Fe on Zn's site in Zn3InGaO6 [R3m] (site 3a at 0 0 0.12) was studied in r²SCAN with HSE06 band edges (remark: further charges may be stable), where its ZPL position for electron capture by a center of charge +2 equals 2.51 eV, its Franck-Condon shift dFC for capture of an electron by a center of charge +2 equals 0.97 eV, its mean phonon energy ħω for electron capture at q = +2 equals 67 meV, its lower bound on the Huang–Rhys factor S for electron capture in charge state +2 equals 14.5 and its emission peak energy for radiative electron capture in charge state +2 equals 1.54 eV.
Y on La's site in cubic La2O3 [Ia-3] (site 8a at 0 0 0) was studied in r²SCAN with HSE06 band edges, where its ZPL position for electron capture by a center of charge +1 equals 4.38 eV, its Franck-Condon shift dFC for capture of an electron by a center of charge +1 equals 1.10 eV, its mean phonon energy ħω for electron capture at q = +1 equals 46 meV, its lower bound on the Huang–Rhys factor S for electron capture in charge state +1 equals 24.0, its classical barrier for nonradiative electron capture in the +1 charge state equals 2.45 eV and its emission peak energy for radiative electron capture in charge state +1 equals 3.28 eV.
Tl on the Cu site (Tl_Cu) in TlCuThSe₃ [Cmcm] was studied in r²SCAN+rVV10 with HSE06 band edges (remark: further charges may be stable), where its ZPL position for electron capture by a center of charge +2 equals 1.50 eV, its Franck-Condon shift dFC for capture of an electron by a center of charge +2 equals 0.51 eV, its mean phonon energy ħω for electron capture at q = +2 equals 18 meV, its lower bound on the Huang–Rhys factor S for electron capture in charge state +2 equals 28.4, its classical barrier for nonradiative electron capture in the +2 charge state equals 0.49 eV and its emission peak energy for radiative electron capture in charge state +2 equals 0.99 eV.
A missing H atom (v_H) in C₂₈H₁₆Cu₂FeN₁₂ [P1̄] (Wyckoff 2i, at 0.17 0.49 0.91 in direct coordinates) was studied in r²SCAN+rVV10 with HSE06 band edges, where its E_ZPL (hole capture, initial charge -1) equals 1.67 eV, its lattice relaxation energy for hole capture by the -1 charge state equals 0.50 eV, its free-to-bound emission peak (radiative hole capture, initial q = -1) equals 1.17 eV and its spectral width of the emission at T = 300 K (h⁺ capture, initial q = -1) equals 0.40 eV.
Al on Ge's site in Ge2ON2 [Cmc21] was studied in r²SCAN with HSE06 band edges (remark: further charges may be stable), where its ZPL position for electron capture by a center of charge 0 equals 3.04 eV, its Franck-Condon shift dFC for capture of an electron by a center of charge 0 equals 0.83 eV, its mean phonon energy ħω for electron capture at q = 0 equals 66 meV, its lower bound on the Huang–Rhys factor S for electron capture in charge state 0 equals 12.5, its classical barrier for nonradiative electron capture in the 0 charge state equals 1.48 eV and its emission peak energy for radiative electron capture in charge state 0 equals 2.21 eV.
Within r²SCAN with HSE06 band edges, a Sr interstitial (Srᵢ) in monazite-type SrSeO₄ (remark: further charges may be stable) is found to have an E_ZPL (hole capture, initial charge 0) of 3.04 eV, a lattice relaxation energy for hole capture by the 0 charge state of 1.74 eV, a mean phonon energy of the q → q + 1 hole-capture transition with q = 0 of 24 meV, a S (Huang–Rhys, lower bound) for h⁺ capture at q = 0 of 72.5, a classical hole capture barrier from the configuration coordinate diagram (initial charge 0) of 0.24 eV and a free-to-bound emission peak (radiative hole capture, initial q = 0) of 1.30 eV.
Within r²SCAN with HSE06 band edges, O on P's site in BaGe2P2 [P42mc] is found to have a ZPL position for electron capture by a center of charge 0 of 0.66 eV, a Franck-Condon shift dFC for capture of an electron by a center of charge 0 of 0.35 eV, a mean phonon energy ħω for electron capture at q = 0 of 23 meV, a lower bound on the Huang–Rhys factor S for electron capture in charge state 0 of 15.3 and a classical barrier for nonradiative electron capture in the 0 charge state of 0.07 eV.
Within r²SCAN+rVV10 with HSE06 band edges, a Sb atom occupying a Se lattice site (Sb_Se) in CsTeSe₃ [P2₁/c] (Wyckoff position 4e at (0.45, 0.2, 0.58)) is found to have a ZPL position for electron capture by a center of charge 0 of 1.05 eV, a Franck-Condon shift dFC for capture of an electron by a center of charge 0 of 0.30 eV, a mean phonon energy ħω for electron capture at q = 0 of 13 meV, a lower bound on the Huang–Rhys factor S for electron capture in charge state 0 of 22.4, a classical barrier for nonradiative electron capture in the 0 charge state of 0.47 eV and an emission peak energy for radiative electron capture in charge state 0 of 0.75 eV.
Within r²SCAN+rVV10 with HSE06 band edges, a Be interstitial (Beᵢ) in MgBe₂Te₃ [Cc] (remark: further charges may be stable) is found to have an E_ZPL (hole capture, initial charge 0) of 1.71 eV, a lattice relaxation energy for hole capture by the 0 charge state of 0.74 eV, a mean phonon energy of the q → q + 1 hole-capture transition with q = 0 of 33 meV, a classical hole capture barrier from the configuration coordinate diagram (initial charge 0) of 0.32 eV, a free-to-bound emission peak (radiative hole capture, initial q = 0) of 0.97 eV and a spectral width of the emission at T = 300 K (h⁺ capture, initial q = 0) of 0.49 eV.
Within r²SCAN with HSE06 band edges, a missing N atom (v_N) in orthorhombic MgGeN₂ (4a position with (x, y, z) = (0.1, 0.14, 0.41)) is found to have an E_ZPL (hole capture, initial charge 0) of 2.77 eV, a lattice relaxation energy for hole capture by the 0 charge state of 0.65 eV, a mean phonon energy of the q → q + 1 hole-capture transition with q = 0 of 60 meV, a S (Huang–Rhys, lower bound) for h⁺ capture at q = 0 of 10.8, a classical hole capture barrier from the configuration coordinate diagram (initial charge 0) of 1.73 eV and a free-to-bound emission peak (radiative hole capture, initial q = 0) of 2.12 eV.
Sb on Sn's site in kesterite Cu2ZnSnSe4 [I-4] was studied in r²SCAN with HSE06 band edges, where its E_ZPL (hole capture, initial charge 0) equals 0.50 eV, its lattice relaxation energy for hole capture by the 0 charge state equals 0.08 eV, its free-to-bound emission peak (radiative hole capture, initial q = 0) equals 0.42 eV and its spectral width of the emission at T = 300 K (h⁺ capture, initial q = 0) equals 0.15 eV.
A Cd atom occupying a Si lattice site (Cd_Si) in alpha-quartz SiO₂ [P3₂21] was studied in hybrid DFT (HSE06), where its ZPL position for electron capture by a center of charge -1 equals 4.54 eV, its Franck-Condon shift dFC for capture of an electron by a center of charge -1 equals 0.88 eV, its mean phonon energy ħω for electron capture at q = -1 equals 100 meV, its classical barrier for nonradiative electron capture in the -1 charge state equals 3.80 eV, its emission peak energy for radiative electron capture in charge state -1 equals 3.66 eV and its spectral width of the emission at T = 300 K (e⁻ capture, initial q = -1) equals 0.71 eV.
Within r²SCAN+rVV10 with HSE06 band edges, F on S's site in Ag3NbS4 [P-43m] is found to have an E_ZPL (hole capture, initial charge 0) of 1.41 eV, a lattice relaxation energy for hole capture by the 0 charge state of 0.40 eV, a mean phonon energy of the q → q + 1 hole-capture transition with q = 0 of 29 meV, a S (Huang–Rhys, lower bound) for h⁺ capture at q = 0 of 13.7, a classical hole capture barrier from the configuration coordinate diagram (initial charge 0) of 0.64 eV and a free-to-bound emission peak (radiative hole capture, initial q = 0) of 1.01 eV.
Within r²SCAN+rVV10 with HSE06 band edges, H vacancy in C10H16N2O7 [P1] (site 1a at 0.67 0.71 0.48) (remark: further charges may be stable) is found to have a ZPL position for electron capture by a center of charge +1 of 2.62 eV and a classical barrier for nonradiative electron capture in the +1 charge state of 0.02 eV.
Within r²SCAN with HSE06 band edges, Te on the vanadium site (Te_V) in LiVO₂(TeO₃) [P2₁2₁2₁] is found to have a ZPL position for electron capture by a center of charge 0 of 2.19 eV, a Franck-Condon shift dFC for capture of an electron by a center of charge 0 of 1.25 eV, a mean phonon energy ħω for electron capture at q = 0 of 59 meV, a lower bound on the Huang–Rhys factor S for electron capture in charge state 0 of 21.3, a classical barrier for nonradiative electron capture in the 0 charge state of 0.18 eV and an emission peak energy for radiative electron capture in charge state 0 of 0.94 eV.
Within r²SCAN with HSE06 band edges, Li on Ca's site in Ca2Zr3O8 [C2/m] (remark: further charges may be stable) is found to have a ZPL position for electron capture by a center of charge 0 of 4.19 eV, a Franck-Condon shift dFC for capture of an electron by a center of charge 0 of 1.41 eV, a mean phonon energy ħω for electron capture at q = 0 of 52 meV, a lower bound on the Huang–Rhys factor S for electron capture in charge state 0 of 27.2, a classical barrier for nonradiative electron capture in the 0 charge state of 1.36 eV and an emission peak energy for radiative electron capture in charge state 0 of 2.77 eV.
Within r²SCAN with HSE06 band edges, F on O's site in CaTe2O5 [P21/c] (site 4e at 0.48 0.61 0.09) (remark: further charges may be stable) is found to have an E_ZPL (hole capture, initial charge -1) of 2.96 eV, a lattice relaxation energy for hole capture by the -1 charge state of 1.16 eV, a mean phonon energy of the q → q + 1 hole-capture transition with q = -1 of 47 meV, a S (Huang–Rhys, lower bound) for h⁺ capture at q = -1 of 24.6, a classical hole capture barrier from the configuration coordinate diagram (initial charge -1) of 0.70 eV and a free-to-bound emission peak (radiative hole capture, initial q = -1) of 1.80 eV.
Within r²SCAN+rVV10 with HSE06 band edges, a vanadium atom occupying a Hf lattice site in CdI2-type HfS₂ is found to have a ZPL position for electron capture by a center of charge 0 of 1.19 eV, a Franck-Condon shift dFC for capture of an electron by a center of charge 0 of 0.43 eV, a mean phonon energy ħω for electron capture at q = 0 of 33 meV, a lower bound on the Huang–Rhys factor S for electron capture in charge state 0 of 13.1, a classical barrier for nonradiative electron capture in the 0 charge state of 0.34 eV and an emission peak energy for radiative electron capture in charge state 0 of 0.76 eV.
A missing Ba atom (v_Ba) in BaY₂Si₂O₇F₂ [P1̄] was studied in r²SCAN with HSE06 band edges, where its ZPL position for electron capture by a center of charge -1 equals 4.93 eV, its Franck-Condon shift dFC for capture of an electron by a center of charge -1 equals 1.27 eV, its mean phonon energy ħω for electron capture at q = -1 equals 71 meV, its lower bound on the Huang–Rhys factor S for electron capture in charge state -1 equals 18.1, its classical barrier for nonradiative electron capture in the -1 charge state equals 2.63 eV and its emission peak energy for radiative electron capture in charge state -1 equals 3.66 eV.
Nb on Ti's site in TiSn2O4 [P42/mbc] was studied in r²SCAN with HSE06 band edges, where its E_ZPL (hole capture, initial charge 0) equals 1.35 eV, its lattice relaxation energy for hole capture by the 0 charge state equals 0.76 eV, its mean phonon energy of the q → q + 1 hole-capture transition with q = 0 equals 68 meV and its S (Huang–Rhys, lower bound) for h⁺ capture at q = 0 equals 11.2.
Within DD-RSH-CAM, a missing O atom (v_O) in X2-Y₂SiO₅ (Wyckoff site 8f, x = 0.09, y = 0.5, z = 0.14) (remark: further charges may be stable) is found to have an E_ZPL (hole capture, initial charge -1) of 7.48 eV, a lattice relaxation energy for hole capture by the -1 charge state of 1.00 eV, a mean phonon energy of the q → q + 1 hole-capture transition with q = -1 of 65 meV, a S (Huang–Rhys, lower bound) for h⁺ capture at q = -1 of 15.4, a classical hole capture barrier from the configuration coordinate diagram (initial charge -1) of 10.41 eV and a free-to-bound emission peak (radiative hole capture, initial q = -1) of 6.47 eV.
A missing Si atom (v_Si) in Na₅Pr₄Si₄O₁₆F [I4̄] was studied in r²SCAN with HSE06 band edges, where its E_ZPL (hole capture, initial charge -4) equals 3.20 eV, its lattice relaxation energy for hole capture by the -4 charge state equals 1.15 eV, its mean phonon energy of the q → q + 1 hole-capture transition with q = -4 equals 36 meV, its S (Huang–Rhys, lower bound) for h⁺ capture at q = -4 equals 32.1, its classical hole capture barrier from the configuration coordinate diagram (initial charge -4) equals 0.92 eV and its free-to-bound emission peak (radiative hole capture, initial q = -4) equals 2.05 eV.
Within r²SCAN with HSE06 band edges, a missing Mg atom (v_Mg) in MgP₂ [P4₃2₁2] (remark: further charges may be stable) is found to have an E_ZPL (hole capture, initial charge -2) of 1.30 eV, a lattice relaxation energy for hole capture by the -2 charge state of 0.13 eV, a mean phonon energy of the q → q + 1 hole-capture transition with q = -2 of 32 meV, a S (Huang–Rhys, lower bound) for h⁺ capture at q = -2 of 4.2 and a free-to-bound emission peak (radiative hole capture, initial q = -2) of 1.17 eV.
A F atom occupying an O lattice site (F_O) in Mg₆GeO₈ [Fm3̄m] (Wyckoff position 24e at (0.23, 0, 0)) was studied in r²SCAN with HSE06 band edges, where its E_ZPL (hole capture, initial charge -1) equals 5.12 eV, its lattice relaxation energy for hole capture by the -1 charge state equals 1.66 eV, its mean phonon energy of the q → q + 1 hole-capture transition with q = -1 equals 60 meV, its S (Huang–Rhys, lower bound) for h⁺ capture at q = -1 equals 27.8, its classical hole capture barrier from the configuration coordinate diagram (initial charge -1) equals 1.80 eV and its free-to-bound emission peak (radiative hole capture, initial q = -1) equals 3.46 eV.